First-principles data

r2SCAN+U run on K2Cu3CoF12 (space group P-1) finished: unit cell volume (Z = 1) = 250.2 Å³, volume per atom = 13.90 Å³
DFT-r2SCAN run on HfSiSe (space group P4/nmm) finished: unit cell volume (Z = 2) = 108.3 Å³
DFT-PBEsol run on 4H-Ag finished: unit cell volume (4 atoms) = 66.64 Å³
DFT-HSE06 run on Ba4CaS5 (space group R-3m) finished: unit cell volume (hexagonal axes) = 924.3 Å³, number of formula units Z = 3
DFT (LDA) run on GaAl4P2As3 (space group Imm2) finished: unit cell volume = 426.4 Å³, number of formula units Z = 2
PET-OMat-S (machine-learned potential) run on cubic Laves phase ZrZn2 finished: unit cell volume (Z = 8) = 406.9 Å³
DFT (LDA) run on In2GaNAs2 (space group Imm2) finished: unit cell volume = 252.6 Å³, number of atoms in the cell = 12
MACE-MPA-0 (machine-learned potential) run on Fe3CoPt4Ni6 (space group Pm) finished: unit cell volume (Z = 1) = 180.9 Å³, volume per atom = 12.92 Å³